compound  space group  method  result
Br1 I6 K1  R3̄m, No. 166  DFT (PBEsol)  conventional cell volume (hexagonal axes) 1110 Å³; number of formula units Z 3
Ga1 Pd3  Pm3̄m, No. 221  DFT (PBEsol)  volume of the conventional unit cell (4 atoms) 57.48 Å³; volume per atom 14.37 Å³
MnCoB3  Cmcm  DFT (r2SCAN)  unit cell volume (20 atoms) 154.0 Å³
Lu2Fe17  R-3m  DFT (PBEsol)  unit-cell volume (hexagonal axes) 694.6 Å³; number of formula units Z 3
Al1 Pd4 Sc5  P4/mmm, No. 123  DFT (r2SCAN)  volume of the unit cell (Z = 1) 182.0 Å³
CoPd12In3  P4/mmm  DFT (r2SCAN)  conventional cell volume (16 atoms) 248.6 Å³
SrAgAuSiTe3Se  P1  hybrid DFT (HSE06)  volume of the conventional unit cell (Z = 1) 248.6 Å³
Ba1 Ga1 Zn1  P6̄m2, No. 187  r2SCAN+rVV10  unit cell volume (Z = 1) 84.33 Å³